Calculated properties

Within r2SCAN, CaPtAl (#62) is found to have an E_hull of 0.0 meV atom⁻¹, an atomisation energy per atom of 4.82 eV atom⁻¹, a density of states at the Fermi level of 0.42 per eV per atom, a Sommerfeld parameter γ from the bare DOS at EF of 2.97 mJ/(mol K²), a crystal density of 7.29 g/cm^3 and a DFT+SOC formation energy of -1.016 eV atom⁻¹.
Fe₂Ni₃Ir (#11) was studied in r2SCAN, where its E_hull equals 42 meV atom⁻¹, its atomisation energy per atom equals 5.18 eV atom⁻¹, its density of states at the Fermi level equals 0.48 per eV per atom, its Sommerfeld parameter γ from the bare DOS at EF equals 6.72 mJ/(mol K²), its crystal density equals 11.26 g/cm^3 and its DFT+SOC formation energy equals -0.111 eV atom⁻¹.
Sc₂Pt₃ (#43) was studied in r2SCAN, where its E_hull equals 70 meV atom⁻¹, its atomisation energy per atom equals 6.21 eV atom⁻¹, its density of states at the Fermi level equals 0.38 per eV per atom, its Sommerfeld parameter γ from the bare DOS at EF equals 4.45 mJ/(mol K²), its crystal density equals 12.88 g/cm^3 and its DFT+SOC formation energy equals -1.153 eV atom⁻¹.
Within LDA, TaIrSn (#216) is found to have a lowest q = 0 optical phonon frequency ν_opt (minus sign if imaginary) of 163.2 1/cm, an average high-frequency dielectric constant of 18.70, an average linear thermal expansion coefficient at 300 K of 5.375 10⁻⁶/K, a Gruneisen gamma at 300 K of 1.645, a Cp(300 K) of 71.73 J/(mol K) and a S(298.15 K) of 102.66 J/(mol K).